Simulation summary

Q: What does r2SCAN+rVV10 give for a film of CuInSe₂ (101) (I4̄2d) on InTaO₄ (010) (P2/c)?
A: The work of separation is 0.68 J/m², the shortest distance across is 2.14 Å and the interface dipole is 0.84 eV.

Q: What does r2SCAN+U give for trigonal F₆KMoSr [P3̄1c]?
A: The quadrupole coupling size (Sr) is 61.8 MHz, the highest NQR line (Sr) is 10.3 MHz, the field gradient Vzz (Mo) is 2.47 ×10²¹ V/m², the field gradient's asymmetry (Mo) is 0.00, the quadrupole coupling size (Mo) is 1.31 MHz and the highest NQR line (Mo) is 0.394 MHz.